* Sc₃Ni₂ [#148]: DFT-r2SCAN volumetric mass density 4.65 g/cm3, E_compound − E_competing phases 36 meV per atom, cohesive energy per atom 4.63 eV per atom, electronic DOS g(E_F) 1.22 per eV per atom
* Ti₆Co₇ [#166]: DFT-r2SCAN volumetric mass density 6.83 g/cm3, E_compound − E_competing phases 152 meV per atom, cohesive energy per atom 4.93 eV per atom, electronic DOS g(E_F) 0.85 per eV per atom
* YAlF₆ [#225]: DFT-r2SCAN volumetric mass density 3.04 g/cm3, E_compound − E_competing phases 43 meV per atom, cohesive energy per atom 5.76 eV per atom
* amorphous As50Se50: r2SCAN+rVV10 (remark: a learned potential made the glass) gravimetric density 4.455 g/cm3, elastic modulus (E) 16.903 GPa, mean coordination number 2.503, bond length averaged over all bonds 2.442 Å, ΔE_form -0.009 eV per atom
* LaHfNO2 [Imma], at 2.5 GPa: DFT-r2SCAN volumetric mass density 8.868 g/cm3, average nearest-neighbor distance 2.137 Å, shortest interatomic distance involving Hf 2.069 Å
* Zn2Al3GaO8 [R-3m]: DFT-r2SCAN volumetric mass density 5.037 g/cm3, average nearest-neighbor distance 1.925 Å, a-axis length 5.736 Å, cell parameter along the c axis 14.21 Å, avg. distance from Ga to its 6 NNs 1.976 Å, avg. distance from Al to its 6 NNs 1.917 Å
* YB₆ [#221]: DFT-PBEsol volumetric mass density 3.772 g/cm3, average nearest-neighbor distance 1.817 Å, a-axis length 4.076 Å, ⟨d_NN⟩ (Y site, 24-fold coordination) 2.994 Å; vs measured: density = 3.695 g/cm³ (X-ray density, nominal MB6, X-ray lattice constants), a = 4.07 Å (D2_1 (CaB6 type))
* Sc₂GaS [#63]: DFT-r2SCAN volumetric mass density 4.25 g/cm3, E_compound − E_competing phases -21 meV per atom, cohesive energy per atom 4.89 eV per atom, electronic DOS g(E_F) 0.43 per eV per atom
* GeS3 [I212121]: r2SCAN+rVV10 volumetric mass density 2.93 g/cm3, E_compound − E_competing phases 65 meV per atom, cohesive energy per atom 3.56 eV per atom; vs measured: GeS3 (amorphous): density = 2.5 g/cm³
* SnSe [#160]: r2SCAN+rVV10 volumetric mass density 6.07 g/cm3; vs measured: SnSe (orthorhombic, Pnma): density = 6.174 g/cm³
* Rh₂OS₂ [#60]: r2SCAN+rVV10 volumetric mass density 7.00 g/cm3, E_compound − E_competing phases 24 meV per atom, cohesive energy per atom 4.87 eV per atom
* ordered Cd₀.₅Zn₀.₅Te₀.₇₅S₀.₂₅ [#5]: r2SCAN+rVV10 volumetric mass density 5.59 g/cm3, E_compound − E_competing phases 47 meV per atom, cohesive energy per atom 2.66 eV per atom
* Hf₁₅.₄Nb₁₁.₄Ta₄O₆₉.₂ glass: r2SCAN+rVV10 (remark: a learned potential made the glass) specific mass 6.83 g/cm3
* Ruddlesden-Popper Sr₂TiO₄ [#139]: DFT-r2SCAN volumetric mass density 5.00 g/cm3, E_compound − E_competing phases -11 meV per atom; vs measured: density = 4.7 g/cm³
* 3R-TaS₂: rev-vdW-DF2 volumetric mass density 7.01 g/cm3, E_compound − E_competing phases -5 meV per atom; vs measured: TaS2 (trigonal): density = 7.16 g/cm³ (powder, x-ray diffraction)
* HfPt6Al [Amm2]: DFT-r2SCAN volumetric mass density 18.52 g/cm3, average nearest-neighbor distance 2.762 Å, a-axis length 7.889 Å, unit cell dimension b 5.596 Å, cell parameter along the c axis 16.77 Å, ⟨d_NN⟩ (Pt site, 12-fold coordination) 2.794 Å